At the GGA-PBEsol level, NbAg4 (No. 87) ((001) biaxial strain, ε = -1%) shows a density of states within about 0.2 eV of the Fermi level of 0.915 states/eV per atom, an energy relative to the unstrained cell of 0.987 meV/atom and a mean in-plane stress, positive in tension of -1.251 GPa.
According to r²SCAN, Sc3MgCo (No. 11) (remark: metallic, and in good metals electrons carry most of the heat) has a bulk over shear modulus of 2.30, a longitudinal sound speed of 5.03 km/s, a transverse sound speed of 2.64 km/s, a mean sound speed of 2.95 km/s, a Debye temperature of 316 K and a minimum lattice thermal conductivity of 0.74 W/(m K).
At the r²SCAN+rVV10 level, C13H14N2O (No. 2) shows an electron density of states mass of 3.7 m_e, an effective density of conduction states at 300 K of 1.8e+20 per cm³, a distance to the next conduction band of 0.18 eV, a hole mass of 2.3 m_e, a hole density of states mass of 3.4 m_e and an effective density of valence states at 300 K of 1.6e+20 per cm³.
At the r²SCAN level, TiGeO4 (No. 14) shows a field gradient Vzz (Ti) of -3.35 ×10²¹ V/m², a field gradient's asymmetry (Ti) of 0.96, a quadrupole coupling size (Ti) of 20.0 MHz, a highest NQR line (Ti) of 3.87 MHz, a field gradient Vzz (Ge) of -2.38 ×10²¹ V/m² and a field gradient's asymmetry (Ge) of 0.33.
According to HSE06+SOC, YAsTe (Pnma) has a undoped conductivity over relaxation time (b, 300 K) of 84 ×10¹⁸ per Ω m s, a undoped conductivity over relaxation time (b, 600 K) of 98 ×10¹⁸ per Ω m s and a undoped conductivity over relaxation time (b, 900 K) of 120 ×10¹⁸ per Ω m s.
According to r²SCAN+U, Li4NiOsO6 (No. 5) has a Neel temperature of 137 K, a mean field temperature of 246 K, a Curie Weiss temperature of 123 K, a magnon bandwidth of 105 meV, a fastest magnon speed of 15 km/s and a slowest magnon speed of 1.9 km/s.
According to r²SCAN+rVV10, the (010) surface of Ge3F8 (No. 14) (terminated by 2 F over GeF) has a surface energy of 0.44 J/m2.
According to LDA (VWN), ZrSi2 (No. 181) (using the TaSi2 cell parameters) has a density of states within about 0.2 eV of the Fermi level of 0.444 states/eV per atom.
According to r²SCAN+rVV10 with HSE06 band edges, an O-site vacancy (V(O)) in alpha-Bi2O2(SeO3) (No. 39) (Wyckoff 4a (0, 0, 0.25), at the chemical potential limit that most favors the defect) (remark: further charges may be stable) has a formation energy with Fermi level in mid gap of 1.06 eV.
According to r²SCAN+rVV10, C6H16Cl4MnN2 (No. 11) has a hole mass (at 14° from the normal to the bc plane) of 34 m_e.
At the r²SCAN+SOC level, holes in anhydrite III (CaSO4) (No. 180) shows a highest power factor over relaxation time (300 K) of 6.4 ×10¹⁰ W/(m K² s), a highest power factor over relaxation time (600 K) of 9.6 ×10¹⁰ W/(m K² s) and a highest power factor over relaxation time (900 K) of 11 ×10¹⁰ W/(m K² s).
According to r²SCAN, AuCrSnS3 (No. 63) has an electron mass (along a) of 0.64 m_e, an electron mass (along b) of 0.78 m_e and an electron mass (along c) of 6.2 m_e.